1. Al5PBi2Sb2 [R3m, No. 160], -0.8% isotropic strain within the (0001) plane: PBEsol lowest q = 0 optical phonon frequency ν_opt (minus sign if imaginary) 27.09 cm⁻¹
2. Sc6Ti21C26 [R-3m, No. 166]: r2SCAN (remark: the magnetic order is undecided) magnetic moment 0.02 Bohr magnetons per atom
3. In4TeSeS2 [R3m, No. 160]: PET-MAD-S 1.6+D3(BJ) (machine-learned potential) E_f -0.63 eV per atom
4. GaAlP2 [P-4m2, No. 115]: r2SCAN longitudinal e_max 0.08 C/m2, maximum longitudinal piezoelectric strain constant 0.6 pC/N, maximum shear piezoelectric coefficient d 1.0 pC/N, absolute value of the hydrostatic piezoelectric charge coefficient 0.0 pC/N, maximum g33 over all directions 6.0 mV m/N, (k_t²)_max 0.0 %